DFT results

When EuGe3 (P6_3/mmc) is calculated with GGA-PBEsol (remark: other calculations of this phase find no net moment), the net magnetic moment is 6.72 μB per formula unit. We ran r2SCAN+rVV10 on MnFeRhCl6 (Pnn2) and found that its magnetic moment per formula unit is 8.00 μB. We ran r²SCAN on LiPaTiS4 (Imma) and found that its magnetic moment is 2.00 μB/formula unit. We ran r²SCAN on cubic Laves phase ThOs2 and found that its total spin moment is 0.00 μB/formula unit. We ran GGA-PBEsol on Cs2Sr2(CO3)3 (I2_13) and found that its net magnetic moment is 0.00 μB per formula unit. When KCl2 (I4/mmm) is calculated with r2SCAN+rVV10, the net moment is 0.00 μB/formula unit. When Pd2GaAlGe4Ir4Te6 (P21) is calculated with r2SCAN+rVV10, the total spin moment per formula unit is 0.00 μB. When BaCuAg (P-6m2) is calculated with r²SCAN, the total spin moment is 0.00 μB/formula unit. When LiCu2VSe4 (P-42m) is calculated with r2SCAN+rVV10, the magnetic moment is 0.00 μB/formula unit. When Sc3Ta3Au4 (P4/mmm) is calculated with GGA-PBEsol, the magnetic moment is 0.00 μB per formula unit. When Cu2CrSiSe4 (I-42m) is calculated with MS-B86bl (remark: another spin order may be lower), the net moment is 4.0 μB/formula unit. We ran r²SCAN on LiAgO2 (Pmmm) and found that its total spin moment per formula unit is 0.00 μB. When PbVAlO4 (Cmce) is calculated with PBE+U, the net magnetisation is 0.00 μB per formula unit. We ran HSE on Y2Ti2O4Se3 (I4/mmm) and found that its magnetic moment per formula unit is 0.00 μB. When LuPb3 (Pmma) is calculated with r²SCAN, the net magnetic moment is 0.00 μB/formula unit. We ran r²SCAN on Mg4Ti15ReN20 (P2/m) (remark: the magnetic order is undecided) and found that its net magnetic moment is 0.00 μB/formula unit. When CaMnF6 (R-3m) is calculated with HSE (remark: another spin order may be lower), the magnetic moment is 3.00 μB per formula unit. We ran r²SCAN on AgTaS3 (Cmcm) and found that its net magnetisation is 0.00 μB per formula unit. When Ag3BiTe3 (R-3) is calculated with r²SCAN, the net magnetic moment is 0.00 μB per formula unit. We ran r2SCAN+rVV10 on Gd5CuBi3 (P6_3/mcm) and found that its magnetic moment is 39.80 μB per formula unit. We ran r²SCAN on ZrCoGeH (P4/nmm) and found that its magnetic moment per formula unit is 0.00 μB. When Tl2BaSnSe4 (I-42m) is calculated with r2SCAN+rVV10, the magnetic moment is 0.00 μB per formula unit. We ran r²SCAN on CuNi(TeO3)2 (P2_1/c) and found that its total spin moment per formula unit is 0.00 μB. When RhPd3 (Pmmn) is calculated with r²SCAN (remark: doubtful: the run may have ended in a false, metastable or unconverged electronic or spin state), the total magnetic moment is 0.00 μB/formula unit.